RbClO3 [R3m, no. 160] by DFT-PBE (remark: without LO-TO splitting) => highest zone-center phonon 905 cm⁻¹
BaTiO3 (100) [P4mm]/SrZn2As2 (10-11) [P-3m1] by r2SCAN+rVV10 => work of separation 1.20 J/m², shortest distance across 2.29 Å, interface dipole 0.01 eV
LaTi(PO4)2 [C2, no. 5] by r2SCAN+U shifted to the HSE06 gap => onset of direct absorption at 1 per μm 4.06 eV, theoretical onset above band gap 0.66 eV, onset of direct absorption at 10 per μm 6.22 eV, direct absorption at 589 nm 0.00 per μm, efficiency of an ideal solar cell 0.5 μm thick by direct absorption 0.3 %
ordered Mg0.25Cd0.75S [P-43m, no. 215], Cu dopant on a Cd site (CuCd) by the study of a defect (r2SCAN+rVV10, along one configuration coordinate) => width of the defect's emission band at half its height, at 300 K 0.27 eV, defect's Huang-Rhys factor 8.7
C8H10N2O7S [P-1, no. 2] by r2SCAN+rVV10 => energy above hull 144 meV/atom, cohesive energy 4.82 eV/atom, density 1.72 g/cm³
SrNi3Ge2 [P6_3/mmc, no. 194] by DFT-r2SCAN => absorption of a small sphere in water (400 to 700 nm) 26 μm²/μm³, absorption of a small sphere in water (700 to 1350 nm) 5.6 μm²/μm³
Ca4AsCl5 [C2/m, no. 12] by r2SCANh, of the electrons alone, at long wavelengths => birefringence 0.141, refractive index 1.809
YCuAg2 [Cmcm, no. 63] by DFT-r2SCAN => field gradient Vzz (Y) 4.43 ×10²¹ V/m², field gradient's asymmetry (Y) 0.34, field gradient Vzz (Cu) 5.64 ×10²¹ V/m², field gradient's asymmetry (Cu) 0.23, quadrupole coupling size (Cu) 30.0 MHz, highest NQR line (Cu) 15.1 MHz
Pt3AlO2 [P-3m1] by DFT-r2SCAN (remark: the magnetic order is undecided) => magnetic moment 0.07 μB per atom
Ca3B2N4 [Immm, no. 71] by r2SCAN + spin-orbit coupling => valence spin splitting 0.00 meV, valence spin splitting coefficient α 0.00 eV Å, conduction spin splitting 0.00 meV, conduction spin splitting coefficient α 0.00 eV Å
La3Co2Sn7 [Cmmm] by DFT-r2SCAN => interband ε2 (3 eV) 16, interband ε2 (5 eV) 9.1
Ta2MoTe6 [C2/m, no. 12] by r2SCAN+rVV10 => quadrupole coupling size (Mo) 5.28 MHz, highest NQR line (Mo) 1.51 MHz
half-Heusler MgPdSb [F-43m] by DFT-PBEsol => phonon-limited resistivity at 300 K 10.0 μΩ cm
ScCoCuSi2 [I-4m2, no. 119] by r2SCAN + spin-orbit coupling => orbital moments (spins along c, Co) 0.056 μB, orbital moments (spins along c, Cu) 0.005 μB, orbital moments (spins along a, Co) 0.041 μB, orbital moments (spins along a, Cu) 0.001 μB
Y4LuSb5 [I4/m, no. 87] by DFT-PBEsol => volume 28.3 Å³ per atom
CoZn3 [P6_3/mmc, no. 194] by DFT-r2SCAN => wavelength (dip in reflectance) 450 nm, reflectance (dip in reflectance) 46 %
Ca6N2Te3 [I4/mmm] by r2SCAN+rVV10 => nearest neighbours (Ca–N) 2.21 Å, nearest neighbours (Ca–Te) 3.21 Å
Na4CdUO6 [C2/m, no. 12] by r2SCAN + spin-orbit coupling => valence spin splitting 0.00 meV, valence spin splitting coefficient α 0.00 eV Å, conduction spin splitting 0.00 meV, conduction spin splitting coefficient α 0.00 eV Å
Fr2ZrI6 [Fm-3m, no. 225] by r2SCAN+rVV10 => energy above hull 0.0 meV/atom, density 5.42 g/cm³, formation energy with spin-orbit coupling -1.440 eV/atom
KSbSe2 [P-1] by AM05 => formation energy -0.68 eV per atom
CaAcAlS4 [P2_1/m, no. 11] by DFT-r2SCAN => energy above hull 48 meV/atom, cohesive energy 5.05 eV/atom, density 4.11 g/cm³, formation energy with spin-orbit coupling -2.048 eV/atom
Pt in place of Ti at the interface of TiC(111) on 4H-SiC(0001), 3.05×10¹⁴ per cm² by DFT-r2SCAN (remark: a lone dopant may differ; an idealized interface; this method failed its lab check on Si and Ge) => segregation energy (from the interior of TiC) -2.07 eV, shift of the electron barrier (doped less clean) -0.38 eV
Co2Si (100) [Pnma] deposited on CaS (100) [Fm-3m] by r2SCAN+rVV10 with HSE06 band edges (remark: this method failed a lab check: a barrier's change between two metals on one substrate) => electron barrier 1.25 eV, hole barrier 2.15 eV
BaSrAuN [Cmcm, no. 63], calculated at 300 K by r2SCAN+rVV10 => cubic forces at classical thermal displacements percent of harmonic 19, four phonon percent of heat carrying phonons scattering 14, tunnelling percent of conductivity 11
Ba2ScNpO6 [Fm-3m, no. 225] by r2SCAN+U => energy above hull 0.0 meV/atom, density 7.08 g/cm³
perovskite SrHfS3 [Pnma, no. 62] by DFT-r2SCAN => electron density of states mass 0.67 m_e, effective density of conduction states at 300 K 1.4e+19 per cm³, distance to the next conduction band 0.08 eV, hole mass 0.60 m_e, hole density of states mass 0.67 m_e, effective density of valence states at 300 K 1.4e+19 per cm³
Bi3SbO7 [P-1], Si on Sb's site, site 1b at 0 0 0.5, in the growth that favours it most by r2SCAN with HSE06 band edges (remark: further charges may be stable) => formation energy with Fermi level at valence band top (charge +1) 2.39 eV, formation energy with Fermi level at valence band top (charge 0) 3.01 eV, formation energy with Fermi level at valence band top (charge -1) 3.66 eV
Ag7Ge [Fm-3m, no. 225], (001) in-plane biaxial strain of +0.5% by SOGGA => density of states within about 0.2 eV of the Fermi level 0.270 states/eV per atom, energy relative to the unstrained cell 0.158 meV/atom, mean in-plane stress, positive in tension 0.383 GPa
TiV(PO4)3 [R3c] by DFT-r2SCAN => density 2.86 g/cm³
ZrPoO [P4/nmm, no. 129] by r2SCAN+rVV10 => theoretical band gap 0.47 eV
chalcopyrite AgAlSe2, Si dopant on an Al site (SiAl) by r2SCAN with HSE06 band edges => transition level above valence band (+1/-1) 2.10 eV, transition level below conduction band (+1/-1) 0.21 eV
MnFe2MgN [P4/mmm, no. 123] by SOGGA => volume 10.6 Å³ per atom